Crystal	Symmetry	System	Method	Result
Ca3FeAlZr2SiO12	I-42d	-	r²SCAN+U	⟨V_Bader⟩(Ca) 11.6 Å3; ⟨V_Bader⟩(Fe) 9.5 Å3; ⟨V_Bader⟩(Al) 3.6 Å3; ⟨V_Bader⟩(Zr) 9.9 Å3; ⟨V_Bader⟩(Si) 2.8 Å3; ⟨V_Bader⟩(O) 14.7 Å3
La2RuAgIn	P21/m	-	r2SCAN meta-GGA	La 5d partial density of states at the Fermi level per eV per La atom 0.58; La 4f partial density of states at the Fermi level per eV per La atom 0.073; Ru 4d partial density of states at the Fermi level per eV per Ru atom 0.46; Ag 4d partial density of states at the Fermi level per eV per Ag atom 0.036; In 5s partial density of states at the Fermi level per eV per In atom 0.062; In 5p partial density of states at the Fermi level per eV per In atom 0.53
AgLiHgSiS4	I-4	-	PBEsol+D3(BJ)	wavenumber of the lowest-lying optical phonon at the Brillouin zone centre (negative if imaginary) 25.56 1/cm
Y2NiAl2	Immm	-	r2SCAN meta-GGA	Y 4d partial density of states at the Fermi level per eV per Y atom 1.06; Ni 3d partial density of states at the Fermi level per eV per Ni atom 0.61; Al 3p partial density of states at the Fermi level per eV per Al atom 0.48
BaInTaO5	C2/c	-	r2SCAN meta-GGA	⟨V_Bader⟩(Ba) 24.3 Å3; ⟨V_Bader⟩(In) 15.0 Å3; ⟨V_Bader⟩(Ta) 9.0 Å3; ⟨V_Bader⟩(O) 15.4 Å3
ReO3-type WO3(100)	-	outermost layer a half-occupied layer of O, subsurface WO2	r2SCAN meta-GGA	surface formation energy 0.48 J/m^2
MnCu4Al	Cmmm	-	r2SCAN meta-GGA	CIE 1976 lightness 77; CIE a* 3; b* coordinate in CIELAB colour space 4; CIELAB chroma C* 6
AgGaP2S6	C2	-	r²SCAN+rVV10 and r²SCAN	band center of the strongest IR absorption 553 1/cm; highest infrared intensity among the vibrational modes 779 km/mol; total infrared absorption intensity 3438 km/mol; frequency of the highest polar LO mode 582 1/cm